We ran r2SCAN+D3(BJ) on NaCd2GaSe4 (I-42m) and found that its cell volume V is 436.3 Å³ and its number of atoms in the cell is 16.